Within DFT-HSE06, AgTaO3 (Pnma) is found to have a unit cell volume of 243.2 Å³ and a number of formula units Z of 4.
B4As3P (Pmn2_1) was studied in r²SCAN+rVV10, where its cell volume equals 209.1 Å³, its number of formula units Z equals 2 and its volume per atom equals 13.07 Å³.
Within PET-OMAD-S (machine-learned potential), vacancy-ordered double perovskite Rb2PtCl6 is found to have a unit cell volume of 973.9 Å³ and a number of formula units Z of 4.
Cs3AgPb2Br9 (P-3m1) was studied in r²SCAN+rVV10, where its unit-cell volume (Z = 1) equals 549.3 Å³.
SnGeSi2Se8 (P3) was studied in DFT-PBE, where its cell volume V (12 atoms) equals 461.6 Å³ and its volume per atom equals 38.47 Å³.
Within r²SCAN+D3(BJ), HfSnS2Se2 (P-1) is found to have a volume of the unit cell of 147.8 Å³ and a number of formula units Z of 1.
Within DFT-r2SCAN, Cs2NiAs2 (Cmcm) is found to have a cell volume V of 662.4 Å³, a number of formula units Z of 4 and a volume per atom of 33.12 Å³.
BeTe (Fm-3m) was studied in PET-OMat-S (machine-learned potential), where its volume of the conventional unit cell equals 154.2 Å³ and its number of formula units Z equals 4.